Simulation summary

Formula, Space group, Functional, Remark, Result
LiBaN, Pnma, r2SCAN meta-GGA, -, cell volume V (12 atoms) 222.7 Å³
BaLi2Al, Cmcm, DFT (PBEsol), -, cell volume V 445.5 Å³; number of formula units Z 4
Ba2GaSnS5, Cmc2_1, r²SCAN+rVV10, -, cell volume V 922.0 Å³; number of formula units Z 4
HfZrAl6, I4mm, r2SCAN meta-GGA, -, cell volume V 272.8 Å³; number of formula units Z 2
Zr2Cu3AgGe4, C222, PET-OMAD-S (machine-learned potential), -, cell volume V 315.7 Å³; number of formula units Z 2
Co2NBr, P3m1, DFT (PBEsol), doubtful, cell volume V 53.44 Å³; number of atoms in the cell 4
CsCl, Pm-3m, PET-MAD-S 1.6 (machine-learned potential), -, cell volume V 70.92 Å³; number of formula units Z 1
Fe7CoPdNi5, P4mm, DFT (PBEsol), -, cell volume V (14 atoms) 155.9 Å³; volume per atom 11.13 Å³
AgCd2TlSe4, I-42m, OFR2, -, cell volume V (16 atoms) 454.5 Å³
KVSiO4, P6_3, PBE+U, -, cell volume V (14 atoms) 232.3 Å³; volume per atom 16.59 Å³
K2LiInAs2, Cmce, PET-MAD-S 1.6 (machine-learned potential), -, cell volume V (Z = 8) 1280 Å³; volume per atom 26.66 Å³
SrFe2P2, I4/mmm, DFT (PBEsol), -, cell volume V (10 atoms) 158.4 Å³
LiNbO3-type LiTaO3, -, PET-OMat-S (machine-learned potential), -, cell volume V (hexagonal axes) 324.7 Å³; number of atoms in the cell 30
CaAu2Zn10, Fmmm, r2SCAN meta-GGA, -, cell volume V 845.5 Å³; number of formula units Z 4
Ag16ScGa15Se24S8, P1, HSE06 hybrid DFT, -, cell volume V 1562 Å³; number of formula units Z 1
CdY3N, Pm-3m, DFT (PBEsol), -, cell volume V (Z = 1) 108.4 Å³
ThTl2F6, P-62m, SevenNet-l3i5 (machine-learned potential), -, cell volume V 164.4 Å³; number of atoms in the cell 9
Ba2SrZr2SnO9, P3m1, rigid-ion Morse (force field), -, cell volume V (Z = 1) 215.6 Å³
TiTaSi, I4/mmm, r²SCAN+SOC, -, cell volume V (Z = 4) 198.3 Å³
Ag8BiRh7S16, Cm, r²SCANh, -, cell volume V (64 atoms) 1281 Å³
wurtzite MgTe, -, DFT (PBEsol), -, cell volume V (4 atoms) 133.6 Å³; volume per atom 33.41 Å³
Bi4Sc2In6Ga4O21, Cm, r2SCAN meta-GGA, -, cell volume V (Z = 2) 1038 Å³; volume per atom 14.03 Å³
Ag2CdTiSe2Te2, Fmm2, DFT (PBEsol), -, cell volume V (Z = 4) 904.5 Å³
SrCaAlTaO6, F-43m, DFT (PBEsol), -, cell volume V 459.5 Å³; number of formula units Z 4
double perovskite Cs2NaInCl6, -, PET-MAD-S 1.6 (machine-learned potential), -, cell volume V (40 atoms) 1178 Å³
rock-salt GaP, -, GFN1-xTB (tight binding), -, cell volume V (Z = 4) 149.0 Å³
W3Ta2TiAl2, Pm, optPBE-vdW, -, cell volume V 131.3 Å³; number of formula units Z 1
Hf2Sn2S7Te, Cm, DFT (PBEsol), -, cell volume V 572.1 Å³; number of formula units Z 2; volume per atom 23.84 Å³
delafossite AgAlO2, R-3m, r2SCAN meta-GGA, -, cell volume V (hexagonal axes) 132.1 Å³; number of formula units Z 3; volume per atom 11.01 Å³
YTaO4, P-4m2, DFT (PBE), -, cell volume V 69.46 Å³; number of atoms in the cell 6
MgAl2ZrO6, P-3m1, DFT (PBEsol), -, cell volume V 105.6 Å³; number of formula units Z 1
CaGa2SiN4, I-42m, SevenNet-0 (machine-learned potential), -, cell volume V (16 atoms) 193.5 Å³